Calculated properties

Within GGA-PBE, Pb4V3Zr2 (P6_3/mcm) is found to have a cell volume V (Z = 2) of 386.8 Å³ and a volume per atom of 21.49 Å³.

FeAuMnO4 (Pnma) was studied in PBE+U, where its unit-cell volume equals 336.6 Å³ and its number of formula units Z equals 4.

GaPd2GdSi2 (Cmmm) was studied in GGA-PBEsol, where its volume of the conventional unit cell equals 196.5 Å³ and its number of atoms in the cell equals 12.

Within MACE-MPA-0 (machine-learned potential), Bi2Sr4O (I4/mmm) is found to have a volume of the unit cell (14 atoms) of 448.3 Å³.

PtIr2Rh6 (C2/m) was studied in r2SCAN meta-GGA, where its cell volume (18 atoms) equals 251.6 Å³.

Pb2SiSe4 (P2_1/c) was studied in GGA-PBEsol, where its volume of the conventional unit cell equals 780.6 Å³, its number of formula units Z equals 4 and its volume per atom equals 27.88 Å³.

Within optPBE-vdW, BaRhAsO6 (P312) is found to have a volume of the unit cell (Z = 1) of 132.7 Å³ and a volume per atom of 14.74 Å³.

Within HSE06 hybrid DFT, MnLiCsTe2 (I-4m2) (remark: not the ground state) is found to have a cell volume V of 334.8 Å³ and a number of atoms in the cell of 10.

Within DFT-LDA, SnGeSTe (Cm) is found to have a conventional cell volume of 198.6 Å³ and a number of formula units Z of 2.

SnScCuSe3 (Cmcm) was studied in r2SCAN meta-GGA, where its volume of the unit cell (Z = 4) equals 526.8 Å³.

Within rev-vdW-DF2, Sn5Sb2 (R-3m) is found to have a unit cell volume (hexagonal axes) of 617.2 Å³ and a number of atoms in the cell of 21.

Within r2SCAN meta-GGA, MgAgAs (F-43m) is found to have a unit-cell volume of 241.2 Å³ and a number of atoms in the cell of 12.